First-principles data

Within PBEsol, americium phosphide (AmP) (#225) is found to have a unit cell volume of 178.6 Å³, a number of formula units Z of 4 and a volume per atom of 22.33 Å³.

Ti₂FeIr₂PdZn₂ (#115) was studied in HSE06, where its unit cell volume (8 atoms) equals 109.6 Å³.

NaAgGeF₆ (#14) was studied in HSE06, where its unit cell volume equals 526.7 Å³ and its number of formula units Z equals 4.

C₂N₄O₄S₃ (#15) was studied in rVV10, where its unit cell volume (Z = 4) equals 772.0 Å³ and its volume per atom equals 14.85 Å³.